{"compound": "PtP2", "space_group": "Pnnm", "method": "r2SCAN", "isochoric heat capacity CV at T = 50 K [J/(mol K)]": 8.7, "isochoric heat capacity CV at T = 100 K [J/(mol K)]": 25.5, "isochoric heat capacity CV at T = 200 K [J/(mol K)]": 50.7, "isochoric heat capacity CV at T = 298 K [J/(mol K)]": 61.8, "isochoric heat capacity CV at T = 600 K [J/(mol K)]": 71.1, "isochoric heat capacity CV at T = 1000 K [J/(mol K)]": 73.5}
{"compound": "monoclinic PdPt₂AsTe", "space_group": "P2₁/m", "method": "PBEsol+DMFT", "γel [mJ/(mol K²)]": 4.885}
{"compound": "rhombohedral Nb₃C₂", "space_group": "R3̄c", "method": "r2SCAN", "formation energy relative to the convex hull [meV/atom]": 41, "E_coh [eV/atom]": 7.52, "electronic DOS g(EF) [per eV per atom]": 0.55, "bare Sommerfeld coefficient [mJ/(mol K²)]": 6.55, "volumetric mass density [g cm⁻³]": 7.73}
{"compound": "amorphous Si₀.₇B₀.₃O₁.₈₅", "method": "r2SCAN+rVV10", "remark": "a learned potential made the glass", "vibrational entropy S_vib at room temperature [k_B per atom]": 1.67, "E_ZPE [meV/atom]": 112}
{"compound": "Pa5CN4", "space_group": "Immm", "method": "r2SCAN", "formation energy relative to the convex hull [meV/atom]": 3, "E_coh [eV/atom]": 7.42, "electronic DOS g(EF) [per eV per atom]": 0.57, "bare Sommerfeld coefficient [mJ/(mol K²)]": 13.5, "volumetric mass density [g cm⁻³]": 13.21, "energy of formation including the spin-orbit interaction [eV/atom]": -1.585}
{"compound": "orthorhombic CoCu₅", "space_group": "Cmmm", "system": "with the lattice vectors of PdCu₅", "method": "PBEsol+DMFT", "γel [mJ/(mol K²)]": 88.14}
{"compound": "tetragonal Y₂Ir₃ZnGa₄", "space_group": "P4̄m2", "method": "r2SCAN", "formation energy relative to the convex hull [meV/atom]": 80, "E_coh [eV/atom]": 4.96, "electronic DOS g(EF) [per eV per atom]": 0.48, "bare Sommerfeld coefficient [mJ/(mol K²)]": 11.3, "volumetric mass density [g cm⁻³]": 10.22, "energy of formation including the spin-orbit interaction [eV/atom]": -0.704}
{"compound": "cubic Ti₄NiPt₃Ge₄", "space_group": "P4̄3m", "method": "PET-OMAD-S (machine-learned potential)", "average linear CTE at room temperature [×10⁻⁶ K⁻¹]": 8.023, "macroscopic Grüneisen parameter at room temperature": 1.633, "molar heat capacity at constant pressure and 300 K [J/(mol K)]": 279.5, "entropy at 298.15 K [J/(mol K)]": 356.6}
{"compound": "monoclinic Y₅HfN₅", "space_group": "C2/m", "system": "element: N", "method": "a learned potential, harmonic, at constant volume, without any electrons' part, on a structure that the potential relaxed and DFT didn't", "harmonic phonon heat capacity at 298 K calculated with a machine-learned potential [J/(mol K)]": 229}
{"compound": "tetragonal Ti₃PtAu₂", "space_group": "P4/mmm", "system": "with the lattice vectors of Sc₃PtAu₂", "method": "PBEsol+DMFT", "γel [mJ/(mol K²)]": 41.082}
{"compound": "monoclinic Ca₂Fe₂N₃", "space_group": "C2/m", "system": "-0.8% axial strain in the [010] direction", "method": "PBEsol+DMFT", "γel [mJ/(mol K²)]": 24.836}
{"compound": "rhombohedral Hf₃Au₂C₂", "space_group": "R3̄m", "method": "r2SCAN, quasi-harmonic to first order, at constant pressure, with the electrons' part, if any", "r2SCAN-calculated heat capacity Cp at room temperature [J/(mol K)]": 152.6}